First-principles data

With r²SCAN+U, we obtain for Mg4Co3Al2Sn3O16 (Cm) a cell volume of 626.1 Å³ and a number of formula units Z of 2. Calculations on orthorhombic heptachromium tricarbide with revPBE+D3 yield a cell volume of 362.0 Å³ and a number of atoms in the cell of 40.